Q: What does r2SCAN give for β1-Mg<sub>3</sub>In?
A: The average Bader charge of Mg is 1.15 e and the average Bader charge of In is -3.44 e.

Task: estimate the r²SCAN+U result for Rb<sub>2</sub>NpCl<sub>6</sub> [Fm-3m].
Answer: average Bader charge of Rb 0.90 e, average Bader charge of Np 2.32 e and average Bader charge of Cl -0.69 e

Q: What does r²SCAN+rVV10 give for CsCd<sub>2</sub>Cl<sub>5</sub> [Cmcm]?
A: The average Bader charge of Cs is 0.87 e, the average Bader charge of Cd is 1.22 e and the average Bader charge of Cl is -0.66 e.

Task: estimate the r2SCAN result for LaY<sub>3</sub>Al<sub>4</sub> [P4/mmm].
Answer: average Bader charge of La 0.99 e, average Bader charge of Y 1.37 e and average Bader charge of Al -1.28 e

Task: estimate the r²SCAN+rVV10 result for RbNaAgSb [P2<sub>1</sub>/m].
Answer: average Bader charge of Rb 0.72 e, average Bader charge of Na 0.80 e, average Bader charge of Ag -0.29 e and average Bader charge of Sb -1.24 e

Q: What does r2SCAN give for SrCu9Si2 [I41/amd]?
A: The average Bader charge of Sr is 1.38 e, the average Bader charge of Cu is -0.14 e and the average Bader charge of Si is -0.04 e.

Q: What does r2SCAN give for CaScZrPt<sub>2</sub> [I-4m2]?
A: The average Bader charge of Ca is 1.41 e, the average Bader charge of Sc is 1.52 e, the average Bader charge of Zr is 1.45 e and the average Bader charge of Pt is -2.19 e.

Task: estimate the r2SCAN result for Sr<sub>2</sub>MgPt<sub>4</sub>Sb<sub>3</sub> [P-4m2].
Answer: average Bader charge of Sr 1.44 e, average Bader charge of Mg 1.55 e, average Bader charge of Pt -1.29 e and average Bader charge of Sb 0.25 e

Task: estimate the r²SCAN+rVV10 result for Fr2Pt3S4 [Fmmm].
Answer: average Bader charge of Fr 0.83 e, average Bader charge of Pt 0.15 e and average Bader charge of S -0.53 e

Q: What does r²SCAN+rVV10 give for C12H23N2P [Cmc21]?
A: The average Bader charge of C is 0.04 e, the average Bader charge of H is 0.04 e, the average Bader charge of P is 1.52 e and the average Bader charge of N is -1.48 e.

Task: estimate the r²SCAN+rVV10 result for Cs<sub>2</sub>Pt<sub>3</sub>Po<sub>4</sub> [Fmmm].
Answer: average Bader charge of Cs 0.77 e, average Bader charge of Pt -0.56 e and average Bader charge of Po 0.04 e

Q: What does r2SCAN give for Ti<sub>3</sub>PtN [Pm-3m]?
A: The average Bader charge of Ti is 1.53 e, the average Bader charge of Pt is -2.62 e and the average Bader charge of N is -1.98 e.